First-principles data

r2SCAN+U shifted to the HSE06 gap run on NbFeCa2O6 (P21/c) finished: refractive index in the long-wavelength limit = 2.17, high-frequency dielectric constant = 4.69, n(589 nm) = 2.25, long-wavelength Δn = 0.013, 589 nm birefringence = 0.015, Abbe number Vd = 19
r2SCAN shifted to the HSE06 gap run on ZnBeSe2 (P-4m2) finished: refractive index in the long-wavelength limit = 2.41, high-frequency dielectric constant = 5.79, n(589 nm) = 2.51, long-wavelength Δn = 0.025, 589 nm birefringence = 0.026, Abbe number Vd = 18